Computed values

[DFT-r2SCAN] CuGa(SO4)2 (C2/m): volumetric mass density = 3.57 g cm⁻³
[DFT-r2SCAN] AuAl (Pm-3m): volumetric mass density = 11.55 g cm⁻³, average nearest-neighbor distance ⟨dNN⟩ = 2.755 Å, unit cell dimension a = 3.181 Å, mean bond length between the Au site and its 8 nearest neighbours = 2.755 Å; vs measured: AuAl (distorted MnP (B31) type, P21/m): density = 11 g/cm³ (X-ray density, Guinier X-ray diffraction)
[DFT-r2SCAN] Ti3Si (Pm-3n): volumetric mass density = 4.58 g cm⁻³, formation energy with respect to competing phases = 81 meV/atom, energy of cohesion = 5.13 eV/atom, electronic DOS g(EF) = 1.12 per eV per atom
[r2SCAN+rVV10] PtSi2As4 (P2/m, monoclinic): volumetric mass density = 6.15 g cm⁻³, formation energy with respect to competing phases = 34 meV/atom, energy of cohesion = 4.29 eV/atom